DFT results

Compound, Symmetry, Case, Functional, Remark, Result
KSi2P3, C2/c, "substitutional dysprosium impurity at the potassium site, site 8f at 0.17 0.44 0.43, in the growth that favours it most", r2SCAN with HSE06 band edges, further charges may be stable, defect formation energy of the +2 charge state for EF at the valence band edge -0.08 eV; defect formation energy of the +1 charge state for EF at the valence band edge 1.54 eV
CaInF5, C2/c, "substitutional zirconium impurity at the indium site, in the growth that favours it most", r2SCAN with HSE06 band edges, further charges may be stable, defect formation energy of the +1 charge state for EF at the valence band edge -4.68 eV
chalcopyrite CdSiP2, -, "antisite phosphorus on the cadmium sublattice, in the growth that favours it most", r2SCAN with HSE06 band edges, -, defect formation energy of the -3 charge state for EF at the valence band edge 8.17 eV
LaBi3Te6, P21/m, "substitutional lead impurity at the bismuth site, site 2e at 0.6 0.25 0.15, in the growth that favours it most", r2SCAN+rVV10 with HSE06 band edges, -, defect formation energy of the 0 charge state for EF at the valence band edge 0.69 eV; defect formation energy of the -1 charge state for EF at the valence band edge 0.70 eV
orthorhombic BaCu2Se2, -, "substitutional fluorine impurity at the selenium site, site 4c at 0.34 0.25 0.46, in the growth that favours it most", r2SCAN with HSE06 band edges, -, defect formation energy of the +1 charge state for EF at the valence band edge 1.58 eV; defect formation energy of the 0 charge state for EF at the valence band edge 3.03 eV; defect formation energy of the -1 charge state for EF at the valence band edge 4.20 eV
Sr2NF, Fd-3m, "strontium monovacancy, in the growth that favours it most", r2SCAN with HSE06 band edges, -, defect formation energy of the -2 charge state for EF at the valence band edge 5.72 eV
CoNbO4, C2/m, "cobalt self-interstitial, in equilibrium with the phases into which the crystal would decompose", r2SCAN with HSE06 band edges, further charges may be stable, defect formation energy of the +2 charge state for EF at the valence band edge -1.52 eV
γ-Ca3(PO4)2, -, "hydrogen interstitial, in the growth that favours it most", r2SCAN with HSE06 band edges, -, defect formation energy of the +1 charge state for EF at the valence band edge -1.82 eV; defect formation energy of the -1 charge state for EF at the valence band edge 7.41 eV